Simulation summary

Calculations on TiHf3O8 (P2/m) with PBE yield a unit cell volume of 147.4 Å³ and a number of formula units Z of 1.
Calculations on In2MgAs2 (P63/mmc) with r²SCAN yield a unit-cell volume of 248.5 Å³ and a number of atoms in the cell of 10.
With r²SCAN, we obtain for ZrAl2O5 (P-1) a cell volume of 186.4 Å³, a number of atoms in the cell of 16 and a volume per atom of 11.65 Å³.
With PET-OMAD-S (machine-learned potential), we obtain for Cd2Sn2As3Sb (C2) a volume of the conventional unit cell of 471.1 Å³ and a number of formula units Z of 2.
With MACE-MPA-0 (machine-learned potential), we obtain for Ge2SnTiO6 (R3m) a volume of the conventional unit cell (hexagonal axes, 30 atoms) of 403.3 Å³ and a volume per atom of 13.44 Å³.
With LDA, we obtain for chalcopyrite CuAlS2 (I-42d) a unit cell volume (Z = 4) of 281.5 Å³.
With PBEsol, we obtain for SbTeO (I4/mmm) a conventional cell volume of 260.3 Å³ and a number of formula units Z of 4.
Calculations on Al6PAs3Sb2 (P3m1) with PET-OMat-S (machine-learned potential) yield a volume of the unit cell of 302.1 Å³, a number of formula units Z of 1 and a volume per atom of 25.17 Å³.
With r²SCAN+rVV10, we obtain for RhZrP (Pnma) a unit cell volume (Z = 4) of 182.0 Å³ and a volume per atom of 15.17 Å³.
With r²SCAN+rVV10, we obtain for FeCrTe4 (P2/m) a conventional cell volume (6 atoms) of 153.0 Å³.
Calculations on Cu4AuAgI4Br4 (Imm2) with PET-OMat-S (machine-learned potential) yield a cell volume V of 850.9 Å³ and a number of formula units Z of 2.
Calculations on La2YNb3O12 (C2/c) with r²SCAN yield a conventional cell volume of 965.5 Å³ and a number of formula units Z of 4.
With r²SCAN+U, we obtain for ZnFe3O6 (R3) a unit-cell volume (hexagonal axes) of 602.4 Å³, a number of atoms in the cell of 60 and a volume per atom of 10.04 Å³.
With PBEsol, we obtain for Hg3Mg2Te5 (Imm2) a unit cell volume of 681.8 Å³ and a number of formula units Z of 2.
Calculations on hexagonal CdTe with PBEsol yield a unit cell volume of 136.9 Å³, a number of formula units Z of 2 and a volume per atom of 34.23 Å³.
Calculations on BaMg2P2 (P-3m1) with LDA yield a unit cell volume of 119.5 Å³ and a number of formula units Z of 1.
With PBEsol, we obtain for Si2COS (Cc) a volume of the conventional unit cell of 313.3 Å³ and a number of formula units Z of 4.
Calculations on AlMgAsSe (R3m) with r²SCAN+rVV10 yield a cell volume V (hexagonal axes) of 582.2 Å³ and a number of atoms in the cell of 24.
Calculations on PbCu2Te3 (Imm2) with optPBE-vdW yield a cell volume (Z = 2) of 374.9 Å³ and a volume per atom of 31.25 Å³.
Calculations on Ru6NbTa3Ca2 (I4mm) with r²SCAN yield a cell volume of 412.4 Å³, a number of atoms in the cell of 24 and a volume per atom of 17.18 Å³.
Calculations on GaCu2Mg3Ca2 (Cm) with r²SCAN yield a volume of the unit cell of 349.6 Å³ and a number of formula units Z of 2.
With rev-vdW-DF2, we obtain for BiSbSTeSe (Cm) a conventional cell volume of 585.7 Å³, a number of formula units Z of 4 and a volume per atom of 29.29 Å³.
With MACE-MPA-0 (machine-learned potential), we obtain for IrCs2Cl4I2 (I4/mmm) (remark: doubtful: it relaxed to a cell whose proportions differ from the given one's by over 8%) a unit cell volume (Z = 2) of 672.4 Å³ and a volume per atom of 37.35 Å³.
With r²SCAN+rVV10, we obtain for PtSbS4 (C2/m) a volume of the unit cell (Z = 2) of 254.5 Å³.